Simulation summary

With GGA-PBE, we obtain for Pr<sub>2</sub>CdZn<sub>2</sub> (space group Immm) a density of 6.96 g/cm³ and a states at Fermi level of 1.34 per eV per atom.
With r2SCAN+rVV10, we obtain for PdHfTe<sub>2</sub> (space group P3m1) a density of 8.08 g/cm³, an energy above competing phases of 29 meV/atom and a cohesive energy of 4.85 eV/atom.
Calculations on tetragonal diplatinum silicide with r²SCAN yield a density of 14.94 g/cm³ and a states at Fermi level of 0.24 per eV per atom. Experiment gives it a density of 15.196 g/cm³ (α, ZrH2 type, at 34 at.% Si, X-ray density).
Calculations on CuFeSe2 (space group I-42d) with r²SCAN yield a density of 5.46 g/cm³ and a cohesive energy of 3.76 eV/atom. Experimentally, it has a density of 5.45 g/cm³ (eskebornite, X-ray density).
Calculations on ThTi<sub>2</sub>N<sub>4</sub> (space group Pna2<sub>1</sub>) with r²SCAN yield a density of 6.51 g/cm³, an energy above competing phases of 32 meV/atom and a cohesive energy of 6.65 eV/atom.
Calculations on Sr(N<sub>3</sub>)<sub>2</sub> (strontium azide) (space group Fd-3m) with r²SCAN yield a density of 0.48 g/cm³, an energy above competing phases of 218 meV/atom and a cohesive energy of 4.42 eV/atom. As measured, Sr(N3)2 (Fddd) has a density of 2.73 g/cm³.
With r²SCAN, we obtain for Ti<sub>2</sub>WIn (space group Fm-3m) a density of 9.58 g/cm³, a cohesive energy of 5.05 eV/atom and a states at Fermi level of 0.71 per eV per atom.
With GGA-PBEsol, we obtain for Ba<sub>2</sub>CdBi<sub>2</sub> (space group Ibam) a density of 6.95 g/cm³ and a states at Fermi level of 0.02 per eV per atom.
Calculations on La<sub>7</sub>Pt<sub>3</sub> (space group P6<sub>3</sub>mc) with r²SCAN yield a density of 8.43 g/cm³, an energy above competing phases of -22 meV/atom, a cohesive energy of 5.30 eV/atom and a states at Fermi level of 0.99 per eV per atom.
With r2SCAN+rVV10, we obtain for C<sub>5</sub>Cl<sub>5</sub> (space group Cm) a density of 2.03 g/cm³, an energy above competing phases of 233 meV/atom and a cohesive energy of 4.48 eV/atom.
With r2SCAN+rVV10, we obtain for NiTa<sub>2</sub>S<sub>5</sub> (space group Cmcm) a density of 6.12 g/cm³, an energy above competing phases of 1 meV/atom, a cohesive energy of 5.69 eV/atom and a states at Fermi level of 0.10 per eV per atom.
Calculations on KAl(BO<sub>3</sub>)F (space group P321) with r²SCAN yield a density of 2.52 g/cm³ and a cohesive energy of 5.83 eV/atom.
Calculations on Mn<sub>16</sub>Ge<sub>9</sub> (space group I4/mmm) with r²SCAN yield a density of 5.86 g/cm³, an energy above competing phases of 105 meV/atom, a cohesive energy of 3.55 eV/atom and a states at Fermi level of 0.32 per eV per atom.
With GGA-PBE, we obtain for LaHF<sub>2</sub> (space group Fm-3m) (spin polarisation off) a density of 5.89 g/cm³ and a cohesive energy of 4.98 eV/atom.
With r²SCAN, we obtain for La<sub>3</sub>FeN<sub>4</sub> (space group Pmmm) a density of 6.93 g/cm³, an energy above competing phases of -3 meV/atom, a cohesive energy of 5.73 eV/atom and a states at Fermi level of 0.04 per eV per atom.
Calculations on CoICl (space group Pna2<sub>1</sub>) with r²SCAN yield a density of 3.71 g/cm³ and a cohesive energy of 3.06 eV/atom.
With r2SCAN+rVV10, we obtain for RbLuS2 (space group R-3m) a density of 5.24 g/cm³, an energy above competing phases of -209 meV/atom and a cohesive energy of 5.02 eV/atom.
With r²SCAN, we obtain for RbNaAu (space group Pnma) a density of 5.08 g/cm³, an energy above competing phases of 35 meV/atom, a cohesive energy of 1.97 eV/atom and a states at Fermi level of 0.53 per eV per atom.
With r2SCAN+D4, we obtain for NH<sub>4</sub>ICl<sub>2</sub> (space group P-42<sub>1</sub>m) a density of 2.42 g/cm³ and an energy above competing phases of 14 meV/atom.
Calculations on MgPd<sub>2</sub>Ag (space group I4/mmm) with r²SCAN yield a density of 9.03 g/cm³, an energy above competing phases of 9 meV/atom, a cohesive energy of 3.63 eV/atom and a states at Fermi level of 0.24 per eV per atom.
Calculations on ScNb<sub>3</sub>O<sub>6</sub> (space group P6<sub>3</sub>22) with r²SCAN yield a density of 5.87 g/cm³, an energy above competing phases of -43 meV/atom and a cohesive energy of 6.98 eV/atom.
Calculations on Mn<sub>3</sub>SnTe<sub>4</sub> (space group R-3m) with r2SCAN+rVV10 yield a density of 6.34 g/cm³ and a cohesive energy of 3.44 eV/atom.
With GGA-PBE, we obtain for CdS (cadmium sulfide) (space group R3m) a density of 5.29 g/cm³ and a cohesive energy of 2.38 eV/atom. In experiments on CdS (P63mc), the density is 4.84 g/cm³ (300 K) and the cohesive energy is 128 kcal/mol.
Calculations on MgV4O5 (space group I4/mmm) with r²SCAN yield a density of 5.21 g/cm³ and a cohesive energy of 5.81 eV/atom.